{"compound": "InGa2Ge", "space_group": "R-3m", "method": "DFT (r2SCAN)", "quadrupole coupling size (Ga) [MHz]": 3.35, "highest NQR line (Ga) [MHz]": 1.67, "field gradient Vzz (Ge) [×10²¹ V/m²]": 4.46, "field gradient's asymmetry (Ge)": 0.00, "quadrupole coupling size (Ge) [MHz]": 21.1, "highest NQR line (Ge) [MHz]": 3.52}
{"compound": "TaVS", "space_group": "P21/c", "method": "DFT (r2SCAN)", "quadrupole coupling size (V) [MHz]": 3.31, "highest NQR line (V) [MHz]": 0.702, "field gradient Vzz (S) [×10²¹ V/m²]": -2.60, "field gradient's asymmetry (S)": 0.77, "quadrupole coupling size (S) [MHz]": 4.37, "highest NQR line (S) [MHz]": 2.39}
{"compound": "ordered In0.5Ga0.5AlO3", "space_group": "C2/c", "method": "DFT (r2SCAN)", "quadrupole coupling size (Ga) [MHz]": 43.0, "highest NQR line (Ga) [MHz]": 21.5, "field gradient Vzz (Al) [×10²¹ V/m²]": -1.74, "field gradient's asymmetry (Al)": 0.64, "quadrupole coupling size (Al) [MHz]": 6.15, "highest NQR line (Al) [MHz]": 1.73}
{"compound": "Pd2Cu", "space_group": "I4/mmm", "method": "DFT (r2SCAN)", "quadrupole coupling size (Cu) [MHz]": 3.98, "highest NQR line (Cu) [MHz]": 1.99}
{"compound": "ScNiSn2", "space_group": "Cmcm", "method": "DFT (r2SCAN)", "quadrupole coupling size (Ni) [MHz]": 5.66, "highest NQR line (Ni) [MHz]": 2.83, "field gradient Vzz (Sn) [×10²¹ V/m²]": 15.8, "field gradient's asymmetry (Sn)": 0.57}
{"compound": "K2LiAlP2", "space_group": "Ibam", "method": "DFT (r2SCAN)", "quadrupole coupling size (Li) [MHz]": 0.121, "highest NQR line (Li) [MHz]": 0.060, "field gradient Vzz (Al) [×10²¹ V/m²]": 0.185, "field gradient's asymmetry (Al)": 0.60, "quadrupole coupling size (Al) [MHz]": 0.657, "highest NQR line (Al) [MHz]": 0.186}
{"compound": "TaMnB3", "space_group": "Cmcm", "method": "DFT (r2SCAN)", "quadrupole coupling size (Mn) [MHz]": 25.0, "highest NQR line (Mn) [MHz]": 7.30}
{"compound": "Zr2AuGa", "space_group": "P4/mmm", "method": "DFT (r2SCAN)", "quadrupole coupling size (Ga) [MHz]": 33.7, "highest NQR line (Ga) [MHz]": 16.9}
{"compound": "NaAsS2", "space_group": "P21/c", "method": "DFT (r2SCAN)", "quadrupole coupling size (As) [MHz]": 165, "highest NQR line (As) [MHz]": 84.8}
{"compound": "ordered PtGa0.25Al0.75", "space_group": "R3", "method": "DFT (r2SCAN)", "quadrupole coupling size (Al) [MHz]": 4.72, "highest NQR line (Al) [MHz]": 1.41}
{"compound": "HfZnGa", "space_group": "Imma", "method": "DFT (r2SCAN)", "quadrupole coupling size (Ga) [MHz]": 24.0, "highest NQR line (Ga) [MHz]": 12.3}
{"compound": "TaNbC2", "space_group": "R3m", "method": "DFT (r2SCAN)", "quadrupole coupling size (Nb) [MHz]": 37.1, "highest NQR line (Nb) [MHz]": 6.18}